DFT results

According to r2SCAN, orthorhombic PdAu5Zn2 (Pbam) has an E_above_hull of 14 meV per atom, a cohesive energy of 3.24 eV/atom, a Fermi-level density of states of 0.35 per eV per atom, an unenhanced Sommerfeld coefficient γ of 6.64 mJ/(mol K²), a density of 15.62 g/cm3 and a formation energy with SOC of -0.226 eV/atom. At the r2SCAN level, tetragonal BaPdInSi2 (I4mm) shows an E_above_hull of 116 meV per atom, a cohesive energy of 4.04 eV/atom, a Fermi-level density of states of 0.29 per eV per atom, an unenhanced Sommerfeld coefficient γ of 3.40 mJ/(mol K²) and a density of 6.12 g/cm3. At the r2SCAN level, monoclinic La2Y3Rh2 (C2/m) shows an E_above_hull of 15 meV per atom, a cohesive energy of 5.00 eV/atom, a Fermi-level density of states of 0.90 per eV per atom, an unenhanced Sommerfeld coefficient γ of 14.91 mJ/(mol K²) and a density of 6.30 g/cm3. At the PBEsol+DMFT level, cubic TiTaMoIr (F-43m) shows a Sommerfeld constant of 2.516 mJ/(mol K²). According to PBEsol+DMFT, Ni2AlSi2 (P-3m1) has a Sommerfeld constant of 3.030 mJ/(mol K²). At the r²SCAN, harmonic level, hexagonal molybdenum dinitride (MoN2) (P-6m2) shows a high-to-low edge ratio of the lowest-lying vibrational band gap at the r2SCAN level (1 if no gap opens) of 1.28, a zero-point energy (ZPE) calculated with r2SCAN of 100.9 meV per atom and a harmonic vibrational entropy at 298 K from r2SCAN of 30.9 J/(mol K). According to r2SCAN, tetragonal SrCaY2 (P4mm) has an E_above_hull of 104 meV per atom, a cohesive energy of 2.93 eV/atom, a Fermi-level density of states of 0.82 per eV per atom, an unenhanced Sommerfeld coefficient γ of 7.72 mJ/(mol K²) and a density of 3.13 g/cm3. At the r2SCAN level, monoclinic LaYO2Se (P21/m) shows an isochoric molar heat capacity at 50 K of 28.5 J/(mol K), an isochoric molar heat capacity at 100 K of 60.5 J/(mol K), an isochoric molar heat capacity at 200 K of 94.0 J/(mol K), an isochoric molar heat capacity at 298 K of 108.0 J/(mol K), an isochoric molar heat capacity at 600 K of 120.0 J/(mol K) and an isochoric molar heat capacity at 1000 K of 123.0 J/(mol K). At the r²SCAN+rVV10 level, rhombohedral La2I2Cl (R-3m) shows an E_above_hull of 33 meV per atom, a cohesive energy of 4.29 eV/atom, a Fermi-level density of states of 0.49 per eV per atom, an unenhanced Sommerfeld coefficient γ of 5.75 mJ/(mol K²), a density of 5.56 g/cm3 and a formation energy with SOC of -1.743 eV/atom. At the r2SCAN level, tetragonal Y3In4Ge (I4/mcm) shows an E_above_hull of 42 meV per atom, a cohesive energy of 3.88 eV/atom, a Fermi-level density of states of 0.47 per eV per atom, an unenhanced Sommerfeld coefficient γ of 8.80 mJ/(mol K²) and a density of 6.66 g/cm3. According to r2SCAN, orthorhombic Y2Mg3Au9 (C222) has an E_above_hull of 20 meV per atom, a cohesive energy of 3.83 eV/atom, a Fermi-level density of states of 0.39 per eV per atom, an unenhanced Sommerfeld coefficient γ of 13.0 mJ/(mol K²), a density of 12.54 g/cm3 and a formation energy with SOC of -0.691 eV/atom. According to r2SCAN, monoclinic BaIn2(P2O7)2 (C2/c) has an isochoric molar heat capacity at 50 K of 69 J/(mol K), an isochoric molar heat capacity at 100 K of 155 J/(mol K), an isochoric molar heat capacity at 200 K of 271 J/(mol K), an isochoric molar heat capacity at 298 K of 342 J/(mol K), an isochoric molar heat capacity at 600 K of 452 J/(mol K) and an isochoric molar heat capacity at 1000 K of 494 J/(mol K).